DFT results

r²SCAN run on CsErP4O12 (P21/c) finished: elastic stiffness constant C44 = 58.8 GPa, elastic stiffness constant C55 = 37.9 GPa, elastic stiffness constant C66 = 44.8 GPa, elastic stiffness constant C15 = -9.5 GPa, elastic stiffness constant C25 = -15.8 GPa, elastic stiffness constant C35 = -7.2 GPa
GGA-PBEsol run on K₃LuBrCl₅ (#1) finished: formation energy per atom = -2.12 eV atom⁻¹
r2SCAN+U run on CuTiO₂ (#51) finished: magnetic moment per atom = 0.00 μB per atom
r²SCAN run on Sc4SnSiN (Cmcm) finished: DOS(EF) = 0.75 per eV per atom
r²SCAN run on K₂Zn₂Si₈O₁₉ (#5) finished: EFG tensor eigenvalue Vzz for K = -1.54 ×10²¹ V/m², ηQ(K) = 0.53, modulus of the potassium nuclear quadrupole coupling e²Qq/h = 2.25 MHz, highest zero-field quadrupole resonance frequency of the K nuclei = 1.18 MHz, EFG tensor eigenvalue Vzz for Zn = -5.37 ×10²¹ V/m², ηQ(Zn) = 0.64
r2SCAN+U run on Y₅W₂O₁₂ (#12) finished: m(W) = 0.18 Bohr magnetons
r2SCAN's bands fitted to HSE06's (with spin-orbit coupling) run on Cu₄TiSe₄ (#160), temperature: 900, bands: hse06, carriers: electrons, doping: 19 finished: SOC-included HSE06 gap of the input bands = 0.82 eV
r²SCAN run on NiP₂ (#58) finished: CIELAB lightness L* = 79, CIELAB a* (+ red, − green) = 2, b* = -1, chroma C* = 2
GW (G₀W₀@HSE06) run on Pt₂Ge₂TeSe (#4), under uniaxial strain of +1% in the [010] direction finished: theoretical bandgap = 0.85 eV
r²SCAN run on Ca₃Mg₂Pd₃ (#193) finished: imaginary part of the dielectric constant due to interband transitions at 0.5 eV = 97, imaginary part of the dielectric constant due to interband transitions at 0.75 eV = 63, imaginary part of the dielectric constant due to interband transitions at 1 eV = 47, imaginary part of the dielectric constant due to interband transitions at 1.25 eV = 26, imaginary part of the dielectric constant due to interband transitions at 1.5 eV = 15, imaginary part of the dielectric constant due to interband transitions at 2 eV = 7.2
r²SCAN run on Ba₃Sc₂H₂O₅ (#139) finished: energy above the hull (EAH) = 0.0 meV atom⁻¹, E_coh = 5.55 eV atom⁻¹, crystal density = 4.97 g/cm³
r²SCAN run on ZrTiCo₂ (#63) finished: reflectance (λ = 450 nm) = 52 %, reflectance (λ = 550 nm) = 48 %, reflectance (λ = 633 nm) = 48 %, reflectance (λ = 650 nm) = 47 %
r²SCAN run on SrNi₂P₄ (#139) finished: Fermi-level DOS projected onto Sr 4d orbitals (per eV per Sr atom) = 0.13, Fermi-level DOS projected onto Ni 3d orbitals (per eV per Ni atom) = 0.46, Fermi-level DOS projected onto P 3p orbitals (per eV per P atom) = 0.21
r2SCAN+U+rVV10 run on KTlCoI₄ (#11) finished: magnetic moment per atom = 0.00 μB per atom
r²SCAN run on PdRhO₂ (#166), (101̄1) slab, top layer half a plane of Pd, then O finished: specific surface energy = 1.57 J/m2
r²SCAN run on Sr3Mg2Au3Sn (Amm2) finished: absorption cross section per unit volume of a small sphere in water from 400 to 700 nm = 28 μm²/μm³, absorption cross section per unit volume of a small sphere in water from 700 to 1350 nm = 6.3 μm²/μm³
r2SCAN+rVV10 run on amorphous Si93Sr7 oxide (remark: a learned potential made the glass; the cells have voids) finished: glass-limit thermal conductivity at 300 K from Cahill's formula = 0.99 W/(m K), Cahill-Pohl minimum thermal conductivity at high temperature = 1.1 W/(m K), longitudinal elastic wave speed = 5.68 km/s, shear-wave velocity VS = 3.35 km/s
PET-OMAD-S+D3(BJ) (machine-learned potential) run on InGaS₂Se (#36), 2D sheet, 1-layer-thick film finished: cleaving energy = 0.50 J/m2
r²SCAN run on Sr₂Ni₄GeAs₃ (#115) finished: Drude plasma energy ħΩ_p = 4.24 eV, RMS Fermi velocity = 4.45 ×10⁵ m/s, ρλ = 12.8 ×10⁻¹⁶ Ω m², lowest Drude plasma frequency = 3.13 eV, highest plasma frequency ωp in any direction = 4.69 eV, ρλ product along the best axis = 10.6 ×10⁻¹⁶ Ω m²
r²SCAN run on natisite-type Li₂TiGeO₅ finished: EFG tensor eigenvalue Vzz for Li = 0.26 ×10²¹ V/m², ηQ(Li) = 0.13, modulus of the lithium nuclear quadrupole coupling e²Qq/h = 0.252 MHz, highest zero-field quadrupole resonance frequency of the Li nuclei = 0.126 MHz, EFG tensor eigenvalue Vzz for Ti = 1.54 ×10²¹ V/m², ηQ(Ti) = 0.00
r²SCAN run on Ca2Pd3GaAl4 (P-4m2) finished: average Bader volume of Ca = 14.1 Å³, average Bader volume of Pd = 31.7 Å³, average Bader volume of Ga = 24.3 Å³, average Bader volume of Al = 10.8 Å³
r2SCAN+rVV10 run on C₁₃H₁₄BrNO (#4) finished: modulus of the nitrogen nuclear quadrupole coupling e²Qq/h = 3.80 MHz, highest zero-field quadrupole resonance frequency of the N nuclei = 2.97 MHz, EFG tensor eigenvalue Vzz for Br = 73.0 ×10²¹ V/m², ηQ(Br) = 0.06, modulus of the bromine nuclear quadrupole coupling e²Qq/h = 545 MHz, highest zero-field quadrupole resonance frequency of the Br nuclei = 273 MHz
r2SCANh run on Mg₃CdGa₈Sn₄N₁₆ (#119) finished: formation energy per atom = -0.45 eV atom⁻¹
HSE03 run on Li₃Ru (#194) finished: theoretical bandgap = 0.00 eV